Calculated properties

| Compound | Symmetry | Theory | Result |
|---|---|---|---|
| Rh2WO7 | P21/c, No. 14 | r2SCAN+rVV10 | volume of the conventional unit cell 881.6 Å³; number of atoms in the cell 80 |
| TiWC2 | R3m, No. 160 | DFT-PBEsol | volume of the unit cell (hexagonal axes, 12 atoms) 121.4 Å³ |
| TiMo2Al9 | Fmmm, No. 69 | PET-OMAD-S (machine-learned potential) | cell volume V (Z = 4) 718.1 Å³ |
| In2Ga2P3Sb | Amm2, No. 38 | PET-OMat-S (machine-learned potential) | cell volume 413.1 Å³; number of formula units Z 2 |
| Rb3Ag2UCl9 | C2/m, No. 12 | r2SCAN+U | unit-cell volume 915.0 Å³; number of formula units Z 2 |
| Al7P5Sb2 | R3m | optB88-vdW | unit cell volume (hexagonal axes) 976.2 Å³; number of atoms in the cell 42; volume per atom 23.24 Å³ |
| Sc2Co2Sn | C2/c, No. 15 | DFT-r2SCAN | cell volume 346.0 Å³; number of formula units Z 4 |
| magnesium dioxide (MgO2) | Pa-3, No. 205 | DFT-PBEsol | cell volume V (12 atoms) 113.4 Å³; volume per atom 9.453 Å³ |
| Ti2CdN | P63/mmc, No. 194 | DFT-r2SCAN | unit cell volume 114.0 Å³; number of atoms in the cell 8 |
| LaZr2Ga2 | Fmmm, No. 69 | DFT-r2SCAN | volume of the unit cell (20 atoms) 474.8 Å³ |
| B2PAs | P3m1, No. 156 | GFN1-xTB (tight binding) | unit cell volume (Z = 1) 50.11 Å³; volume per atom 12.53 Å³ |
| Zr4RhCu | Cmmm, No. 65 | r2SCAN+SOC | conventional cell volume (Z = 2) 231.5 Å³; volume per atom 19.29 Å³ |
| NbMo6 | R-3, No. 148 | DFT-r2SCAN | unit-cell volume (hexagonal axes) 334.5 Å³; number of formula units Z 3 |
| AlBiSe | Cmc21, No. 36 | DFT-PBEsol | conventional cell volume (12 atoms) 342.6 Å³ |
| LaHf2N4 | Pnma, No. 62 | DFT-r2SCAN | cell volume (28 atoms) 375.8 Å³; volume per atom 13.42 Å³ |
| W5Ge3 | P63/mcm, No. 193 | PET-OMat-S (machine-learned potential) | volume of the conventional unit cell (16 atoms) 250.4 Å³ |
| calcium carbodiimide (CaCN2) | R-3m, No. 166 | DFT-r2SCAN | cell volume (hexagonal axes) 174.7 Å³; number of atoms in the cell 12; volume per atom 14.56 Å³ |
| CZSiS (Cu2ZnSiS4) | Pmn21, No. 31 | DFT-PBE | conventional cell volume (16 atoms) 294.2 Å³ |
| GeSi5 | P3m1, No. 156 | DFT (LDA) | conventional cell volume 238.8 Å³; number of formula units Z 2; volume per atom 19.90 Å³ |
| SrAg4Ge3 | P4/mmm, No. 123 | DFT-r2SCAN | volume of the unit cell 165.9 Å³; number of atoms in the cell 8 |
| Y2CoNi | I41md, No. 109 | DFT-r2SCAN | volume of the unit cell 330.9 Å³; number of atoms in the cell 16 |
| HfTaTiSi6 | P2, No. 3 | DFT-HSE06 | conventional cell volume 132.7 Å³; number of atoms in the cell 9; volume per atom 14.75 Å³ |
| CoRu | R-3m, No. 166 | DFT-PBEsol | unit-cell volume (hexagonal axes, 6 atoms) 71.32 Å³ |
| Ag3Hf3S8 | R-3m | DFT-r2SCAN | volume of the conventional unit cell (hexagonal axes, Z = 3) 924.4 Å³ |